Pr4O8AsBr [P4_2/m]
functional: r2SCAN meta-GGA
remark: 4f levels left out
convex hull distance ΔE_hull: 0.0 meV/atom
theoretical density: 5.96 g/cm³

C9H14BrCl3 [P-1]
functional: r²SCAN+rVV10
convex hull distance ΔE_hull: 95 meV/atom
E_coh: 4.17 eV atom⁻¹
theoretical density: 1.87 g/cm³

Tl3LiS2 [C2/m]
functional: r²SCAN+rVV10
convex hull distance ΔE_hull: 36 meV/atom
E_coh: 3.13 eV atom⁻¹
theoretical density: 7.13 g/cm³
formation energy E_f calculated with spin–orbit coupling (SOC): -0.602 eV atom⁻¹

RuLiRbF6 [P312]
functional: r2SCAN meta-GGA
convex hull distance ΔE_hull: 28 meV/atom
E_coh: 4.10 eV atom⁻¹
theoretical density: 3.47 g/cm³